Calculated properties

DFT-r2SCAN run on CoMgGe [P4/nmm, No. 129] finished: vibrational contribution to the entropy at 50 K = 4.5 J/(mol K), vibrational contribution to the entropy at 100 K = 21.0 J/(mol K), vibrational contribution to the entropy at 200 K = 56.7 J/(mol K), vibrational contribution to the entropy at 298 K = 82.8 J/(mol K), vibrational contribution to the entropy at 600 K = 132.6 J/(mol K), vibrational contribution to the entropy at 1000 K = 170.4 J/(mol K)
r²SCAN+rVV10 run on ReTe2Cl12 [P-1, No. 2] finished: vibrational contribution to the entropy at 50 K = 94 J/(mol K), vibrational contribution to the entropy at 100 K = 224 J/(mol K), vibrational contribution to the entropy at 200 K = 422 J/(mol K), vibrational contribution to the entropy at 298 K = 556 J/(mol K), vibrational contribution to the entropy at 600 K = 808 J/(mol K), vibrational contribution to the entropy at 1000 K = 996 J/(mol K)
r²SCAN+rVV10 run on Se2F [P1, No. 1] finished: vibrational contribution to the entropy at 50 K = 20.4 J/(mol K), vibrational contribution to the entropy at 100 K = 45.9 J/(mol K), vibrational contribution to the entropy at 200 K = 84.3 J/(mol K), vibrational contribution to the entropy at 298 K = 110.7 J/(mol K), vibrational contribution to the entropy at 600 K = 160.8 J/(mol K), vibrational contribution to the entropy at 1000 K = 198.3 J/(mol K)
DFT-r2SCAN run on HfTi2Pd4Sb4 [I-42m] finished: vibrational contribution to the entropy at 50 K = 41 J/(mol K), vibrational contribution to the entropy at 100 K = 133 J/(mol K), vibrational contribution to the entropy at 200 K = 285 J/(mol K), vibrational contribution to the entropy at 298 K = 386 J/(mol K), vibrational contribution to the entropy at 600 K = 573 J/(mol K), vibrational contribution to the entropy at 1000 K = 712 J/(mol K)
r²SCAN+rVV10 run on SnHgAg2Se2S2 [Fmm2, No. 42] finished: vibrational contribution to the entropy at 50 K = 89.6 J/(mol K), vibrational contribution to the entropy at 100 K = 168.8 J/(mol K), vibrational contribution to the entropy at 200 K = 280.8 J/(mol K), vibrational contribution to the entropy at 298 K = 354.4 J/(mol K), vibrational contribution to the entropy at 600 K = 490.4 J/(mol K), vibrational contribution to the entropy at 1000 K = 591.2 J/(mol K)
DFT-r2SCAN run on ordered Cs0.5Li0.5F [C2/c, No. 15] finished: vibrational contribution to the entropy at 50 K = 10.0 J/(mol K), vibrational contribution to the entropy at 100 K = 24.4 J/(mol K), vibrational contribution to the entropy at 200 K = 46.6 J/(mol K), vibrational contribution to the entropy at 298 K = 63.0 J/(mol K), vibrational contribution to the entropy at 600 K = 95.0 J/(mol K), vibrational contribution to the entropy at 1000 K = 120.0 J/(mol K)
DFT-r2SCAN run on SnTi2CaO6 [Amm2, No. 38] finished: vibrational contribution to the entropy at 50 K = 12 J/(mol K), vibrational contribution to the entropy at 100 K = 47 J/(mol K), vibrational contribution to the entropy at 200 K = 130 J/(mol K), vibrational contribution to the entropy at 298 K = 200 J/(mol K), vibrational contribution to the entropy at 600 K = 351 J/(mol K), vibrational contribution to the entropy at 1000 K = 472 J/(mol K)
DFT-r2SCAN run on ordered CuAlTe0.5Se1.5 [C2, No. 5] finished: vibrational contribution to the entropy at 50 K = 18.4 J/(mol K), vibrational contribution to the entropy at 100 K = 50.8 J/(mol K), vibrational contribution to the entropy at 200 K = 102.0 J/(mol K), vibrational contribution to the entropy at 298 K = 137.6 J/(mol K), vibrational contribution to the entropy at 600 K = 204.4 J/(mol K), vibrational contribution to the entropy at 1000 K = 254.8 J/(mol K)